Simulation summary

SrPbCu4O6 in C2/m, No. 12 by DFT (LDA) → volume of the conventional unit cell 308.6 Å³, number of atoms in the cell 24
InGaSeTe in P3m1, No. 156 by PBE+D3(BJ) → volume of the conventional unit cell 235.4 Å³, number of formula units Z 2